r2SCAN meta-GGA predicts that the copper manganese selenide Cu$_{2}$MnSe$_{4}$ (Imma, No. 74) has a net magnetization of 0.23 T and a Fermi-level spin polarization of 30 %.